Q: What does r²SCAN+U+rVV10 give for Mn₄AsCl₅ [C2/m, #12]?
A: The conventional cell volume is 488.4 Å³, the number of atoms in the cell is 20 and the volume per atom is 24.42 Å³.

Q: What does GGA-PBE give for GaIn₂PSb₂ [P3m1, #156]?
A: The conventional cell volume is 186.9 Å³ and the number of atoms in the cell is 6.

Task: estimate the PET-OMAD-S (machine-learned potential) result for TiSnO₄ [Cc, #9].
Answer: conventional cell volume 579.8 Å³ and number of formula units Z 4

Task: estimate the HSE result for GeSnC [I41md] (remark: doubtful: it relaxed to a cell whose proportions differ from the given one's by over 8%).
Answer: conventional cell volume 219.0 Å³, number of atoms in the cell 12 and volume per atom 18.25 Å³

Task: estimate the HSE result for Mg₂CaAs₂O₈ [P3̄, #147].
Answer: conventional cell volume 191.0 Å³ and number of atoms in the cell 13

Task: estimate the GGA-PBEsol result for BiAsO4 [I41/a].
Answer: conventional cell volume (Z = 4) 303.7 Å³

Q: What does GGA-PBEsol give for Cu3Ag [Pmmn]?
A: The conventional cell volume (Z = 2) is 101.9 Å³.

Q: What does r²SCAN give for SnPb6Si [P3m1]?
A: The conventional cell volume (8 atoms) is 303.9 Å³.

Task: estimate the GGA-PBEsol result for Zn₈In₃MgCa₂ [P4̄m2, #115].
Answer: conventional cell volume 272.0 Å³ and number of atoms in the cell 14

Q: What does MACE-MPA-0 (machine-learned potential) give for In₂AlN₂P [Imm2, #44]?
A: The conventional cell volume (12 atoms) is 202.3 Å³ and the volume per atom is 16.86 Å³.

Task: estimate the GGA-PBEsol result for ordered Ga₀.₁₂₅Al₀.₈₇₅P [R3m, #160].
Answer: conventional cell volume (hexagonal axes) 980.6 Å³ and number of atoms in the cell 48

Task: estimate the GGA-PBE result for germania [P1, #1].
Answer: conventional cell volume 448.9 Å³ and number of formula units Z 6

Task: estimate the WC result for CuNbTiHf [P4mm, #99].
Answer: conventional cell volume (Z = 1) 66.43 Å³

Task: estimate the PBE+U result for NiSb2F12 [I-42d].
Answer: conventional cell volume (60 atoms) 963.6 Å³

Task: estimate the optB88-vdW result for BaC2 [C2/m].
Answer: conventional cell volume (Z = 4) 278.7 Å³

Task: estimate the DFT-LDA result for MoPbF₆ [I4/m, #87].
Answer: conventional cell volume 294.2 Å³ and number of formula units Z 2